Formula & Functional & Shortest distance across [Å] & Interface dipole [eV] \\
\hline
Pmmn Cu3Al(100) on P-3m1 MgBr2(0001) & r2SCAN+rVV10 & 3.52 & 0.434 \\